Computed values

DFT (r2SCAN) gives MgSc(CN2)N (R3m) a volume of the conventional unit cell (hexagonal axes, Z = 3) of 199.8 Å³ and a volume per atom of 11.10 Å³.
PW91 predicts that rhombohedral GaInTe2 (R-3m) has a unit cell volume (hexagonal axes) of 348.2 Å³, a number of formula units Z of 3 and a volume per atom of 29.01 Å³.
MACE-MPA-0 (machine-learned potential) predicts that cubic AgTe3 (Im-3m) has a unit cell volume (8 atoms) of 231.7 Å³.
DFT (r2SCAN) gives monoclinic InRh2Mg8 (C2/m) a conventional cell volume of 454.5 Å³ and a number of formula units Z of 2.
BLYP gives tetragonal NiAuFe (I4mm) a unit cell volume of 87.70 Å³, a number of formula units Z of 2 and a volume per atom of 14.62 Å³.
r2SCAN+rVV10 predicts that hexagonal Mn2Ba2Sb2O (P6_3/mmc) has a cell volume of 379.4 Å³ and a number of formula units Z of 2.
DFT (r2SCAN) gives trigonal Rh3CaTe6 (P-31m) a cell volume (Z = 1) of 279.9 Å³.
r2SCAN+rVV10 predicts that orthorhombic Ra2Ba2O7 (Cmmm) has a unit cell volume (Z = 4) of 817.1 Å³ and a volume per atom of 18.57 Å³.